Simulation summary

Formula	Symmetry	Functional	Result	experimental value
cubic AlAs	-	DFT (PBEsol)	linear CTE α_avg (300 K) 3.914 ppm/K; Grüneisen constant γ at 300 K 0.531; heat capacity C_p at 300 K 44.24 J/(mol K); absolute entropy at 298.15 K 55.32 J/(mol K)	linear thermal expansion coefficient = 5.2 10⁻⁶/K (300 K), Grüneisen parameter = 0.66 (high-temperature value, thermal expansion), heat capacity = 45.8 J/(mol K) (zincblende, single crystal), standard entropy = 60.25 J/(mol K) (298.15 K)
Li2CdSiS4	Pmn21	a learned potential, harmonic, on a structure that the potential relaxed and DFT didn't	upper edge divided by lower edge of the lowest-frequency gap in the phonon spectrum computed with a machine-learning force field (1 without a gap) 1.03; ZPE (MLIP) 51.8 meV/atom; S_vib (298 K, MLIP) 200.0 J/(mol K)	-
RhSb3	Im-3	PBEsol, quasi-harmonic to first order, at constant pressure, with the electrons' part, if any	molar heat capacity C_p at 300 K using the PBEsol functional 96.0 J/(mol K)	-
ordered MgTe0.25Se0.75	Cm	DFT (PBEsol)	⟨ε_∞⟩ 5.010; linear CTE α_avg (300 K) 3.675 ppm/K; Grüneisen constant γ at 300 K 0.352; heat capacity C_p at 300 K 46.36 J/(mol K); absolute entropy at 298.15 K 70.06 J/(mol K); static refractive index n(0) averaged over directions 2.238	-